r2SCAN+rVV10 run on Na4Y3USe8 (R-3m) finished: modulus of the U atomic spin moment with SO coupling = 2.46 μB
r2SCAN meta-GGA run on hexagonal RhPd2Pt (#194) finished: modulus of the Rh atomic spin moment with SO coupling = 1.03 μB, modulus of the Pd atomic spin moment with SO coupling = 0.39 μB
r2SCAN meta-GGA run on monoclinic Ba3BiRuIrO9 (#9) finished: modulus of the Ru atomic spin moment with SO coupling = 1.19 μB, modulus of the Ir atomic spin moment with SO coupling = 0.06 μB
r2SCAN meta-GGA run on Ba3FeIr2O9 (P63/mmc) finished: modulus of the Fe atomic spin moment with SO coupling = 3.80 μB, modulus of the Ir atomic spin moment with SO coupling = 0.64 μB, total spin moment (SOC included) = 7.60 μB per formula unit
r2SCAN meta-GGA run on orthorhombic CaTa2F11 (#72) finished: modulus of the Ta atomic spin moment with SO coupling = 0.19 μB, total spin moment (SOC included) = 0.96 μB per formula unit
r2SCAN meta-GGA run on orthorhombic Li2AmO3 (#65) finished: modulus of the Am atomic spin moment with SO coupling = 4.50 μB, total spin moment (SOC included) = 4.85 μB per formula unit
r2SCAN meta-GGA run on monoclinic K2PaNpN4 (#10) finished: modulus of the Np atomic spin moment with SO coupling = 1.73 μB, total spin moment (SOC included) = 1.88 μB per formula unit
r2SCAN meta-GGA run on Ca2FeIr4Si3 (P-4m2) finished: modulus of the Fe atomic spin moment with SO coupling = 3.01 μB
r2SCAN meta-GGA run on rhombohedral PaNF (#166) finished: modulus of the Pa atomic spin moment with SO coupling = 0.35 μB
r2SCAN+U run on monoclinic PbNi3(P2O7)2 (#14) finished: modulus of the Ni atomic spin moment with SO coupling = 1.74 μB
r2SCAN+rVV10 run on orthorhombic ThPuTe6 (#38) finished: modulus of the Pu atomic spin moment with SO coupling = 4.83 μB
r2SCAN+rVV10 run on rhombohedral Tl4Y3PuSe8 (#166) finished: modulus of the Pu atomic spin moment with SO coupling = 4.63 μB
r2SCAN meta-GGA run on rhombohedral Hf2ZrFe9 (#166) finished: modulus of the Hf atomic spin moment with SO coupling = 0.57 μB, modulus of the Zr atomic spin moment with SO coupling = 0.61 μB, total spin moment (SOC included) = 17.95 μB per formula unit
r2SCAN+rVV10 run on orthorhombic Ga2AmSe4 (#66) finished: modulus of the Am atomic spin moment with SO coupling = 6.44 μB
r2SCAN meta-GGA run on monoclinic Na2MnHfS4 (#10) finished: modulus of the Mn atomic spin moment with SO coupling = 4.36 μB
r2SCAN+U run on monoclinic Li2Al2CrSbO8 (#8) finished: modulus of the Cr atomic spin moment with SO coupling = 2.37 μB